First-principles data

trigonal Co₆ZnGa₅ intermetallic [P-3m1]
functional: DFT (r2SCAN)
volume of the unit cell (Z = 1): 140.2 Å³

Ac2O3 [P-3m1]
functional: DFT (PBEsol)
conventional cell volume (Z = 1): 89.05 Å³
volume per atom: 17.81 Å³

Zr2VZn [P4/mmm]
functional: DFT (PBEsol)
volume of the unit cell (Z = 1): 70.78 Å³
volume per atom: 17.70 Å³

Y2PtAu [P4/mmm]
functional: TM
unit cell volume (Z = 1): 86.92 Å³